Simulation summary

compound  symmetry  system  functional  result
monoclinic CsSbO2  C2/c, No. 15  substitutional Ge on the Sb site (Ge_Sb)  r²SCAN+rVV10, against HSE06's band edges  defect's acceptor level, above the valence-band top 2.12 eV; defect's deepest level, from the nearer band edge 1.34 eV
monoclinic Na2Sb4O7  C2/c, No. 15  substitutional Sn on the Sb site (Sn_Sb), frac. coords [0.14, 0.25, 0.68], Wyckoff symbol 8f  r²SCAN with HSE06 band edges  transition level above valence band (+1/0) 1.04 eV; transition level below conduction band (+1/0) 3.00 eV; transition level above valence band (0/-1) 1.41 eV; transition level below conduction band (0/-1) 2.63 eV
La2Zn7Ga  P-4m2  -  r²SCAN  formation energy -0.42 eV per atom
monoclinic Ba2CaBi2CuF14  C2/c, No. 15  -  r²SCAN+U  field gradient Vzz (Cu) -22.0 ×10²¹ V/m²; field gradient's asymmetry (Cu) 0.58; quadrupole coupling size (Cu) 117 MHz; highest NQR line (Cu) 61.7 MHz